Simulation summary

P4/nmm PaAs2(001) on P6422 TaSi2(10-10) by r2SCAN+rVV10 -> work of separation 1.97 J/m², shortest distance across 2.47 Å, contact potential 0.78 eV
rhombohedral GeP in #166, at a temperature of 600 K by r2SCAN+rVV10 -> lattice thermal conductivity within one 100 nm grain (a) 15 W/(m K), lattice thermal conductivity within one 100 nm grain (b) 15 W/(m K), lattice thermal conductivity within one 100 nm grain (c) 0.93 W/(m K)
tetragonal FePdAgAu in #99 by r2SCAN -> mean Bader basin volume (Fe) 10.9 Å³, mean Bader basin volume (Pd) 16.7 Å³, mean Bader basin volume (Ag) 15.9 Å³, mean Bader basin volume (Au) 18.8 Å³
SrCaHgGe in P4/nmm, (112) surface by r2SCAN -> surface energy 0.7 J/m²
CoAlGe in P4/nmm, +2% biaxial strain in the (110) plane by r2SCAN -> lowest optical phonon at the zone centre (negative if imaginary) 140.0 cm⁻¹
rhombohedral TeSe2 in #166 by r2SCAN with spin–orbit coupling (remark: The undoped crystal's own electrons and holes change the coefficient by 10 μV/K or more up to 10¹⁹ per cm³ at 300 K, up to 10²⁰ at 600 K and up to 10²⁰ at 900 K, and the second set's often at heavier doping and lower temperature too. Those values, of which some even have their sign reversed, hang on the gap, and on giving electrons and holes the same relaxation time. r2SCAN usually makes a gap too narrow. HSE06 gives these bands a gap of 0.21 eV) -> undoped conductivity over relaxation time (300 K) 0.21 ×10¹⁸ per Ω m s, undoped conductivity over relaxation time (600 K) 1.3 ×10¹⁸ per Ω m s, undoped conductivity over relaxation time (900 K) 3.1 ×10¹⁸ per Ω m s
cubic Co5FeS8 in #216 by r2SCAN -> magnetisation 0.055 T
CaMg2Ru in Cmcm by r2SCAN -> electrons per atom (filled shells, Ru 4d) 8.4, band centre from the Fermi level (filled shells, Ru 4d) -1.25 eV
monoclinic Ce(PO4)Cl in #12 by r2SCAN -> electrons per atom (filled shells, Ce 5d) 1.4, band centre from the valence band top (filled shells, Ce 5d) -3.64 eV, electrons per atom (filled shells, Ce 4f) 0.9, band centre from the valence band top (filled shells, Ce 4f) -1.65 eV, electrons per atom (filled shells, P 3p) 1.0, band centre from the valence band top (filled shells, P 3p) -5.30 eV
orthorhombic BaSrPbF6 in #44, uniaxial strain ∥ [100]: +2%, transverse dimensions constant by r2SCAN -> energy relative to the unstrained cell 1.630 meV/atom, uniaxial stress, positive in tension 2.033 GPa
monoclinic KCaCuCl4 in #11 by r2SCAN+rVV10 shifted to the HSE06 gap -> refractive index at long wavelengths 1.73, electronic permittivity 2.98, refractive index at 589 nm 1.75, birefringence at long wavelengths 0.046, birefringence at 589 nm 0.050, Abbe number 41
tetragonal Au4Cu in #139 by r2SCAN -> density of states within about 0.2 eV of the Fermi level 0.283 states/eV per atom
BiSb3Te6 in R3m by HSE06 with spin–orbit coupling -> hole mass in the heaviest direction 0.30 m_e, hole density of states mass 0.53 m_e, effective density of valence states at 300 K 9.8e+18 per cm³
monoclinic Sr3Pd2Al4 in #12 by r2SCAN -> states at the Fermi level 0.55 per eV per atom
zinc-blende BeS in F-43m by HSE06+D3 -> computed least direct gap 6.85 eV, density 2.47 g/cm³, energy above competing phases -1215 meV/atom [measured: density 2.36 g/cm³ (ZnS type)]
cubic TiFeIrAl in #216, temperature: 300, carriers: electrons, doping: 19 by r2SCAN -> longitudinal modulus, as AMSET was given it 424 GPa
monoclinic Rb2KUF6 in #14 by r2SCAN+U -> site moments (U) 2.48 μB
MoO2 in P63/mmc, temperature: 300 by Boltzmann equation in r2SCAN+rVV10 -> mean lattice thermal conductivity in r2SCAN with dispersion forces at 300 K 144.8 W/(m K), lattice thermal conductivity in its worst direction at 300 K by the Boltzmann equation in r2SCAN 4.02 W/(m K), ratio of the best direction's lattice thermal conductivity to the worst's at 300 K by the Boltzmann equation in r2SCAN 53.50, mean width of the phonons, as a share of their frequency, at 300 K by the Boltzmann equation in r2SCAN 0.36 %, share of the lattice thermal conductivity that is tunnelling between modes at 300 K by the Boltzmann equation in r2SCAN 0.02 %
Cs2Cu2CdBr6 in C2/m by r2SCAN+rVV10 -> energy above hull 36 meV/atom, cohesive energy 2.98 eV/atom, density 4.76 g/cm³
cubic BaZrO3(100) on tetragonal Sr2TiO4(001) by r2SCAN+rVV10 -> work of separation 1.29 J/m², shortest distance across 2.23 Å, interface dipole 1.84 eV
monoclinic PdCu4Zn in #12 by r2SCAN -> elastic constant (C44) 88.7 GPa, elastic constant (C55) 49.6 GPa, elastic constant (C66) 76.3 GPa, elastic constant (C15) 23.3 GPa, elastic constant (C25) 5.7 GPa, elastic constant (C35) -33.0 GPa
hexagonal PrNi5 in #191 by vdW-DF-cx (remark: 4f moments left out) -> spin moment of Ni 0.35 μB
triclinic C4P2F12 in #2 by the RPA on formation and cohesion (on r2SCAN's orbitals) -> cohesive energy by the RPA 3.84 eV per atom, formation energy by the RPA -1.40 eV per atom
orthorhombic Ag9Cu in #47 by rev-vdW-DF2 (remark: doubtful: the k-mesh, or the interpolation on it, may be too coarse) -> density of states within about 0.2 eV of the Fermi level 0.252 states/eV per atom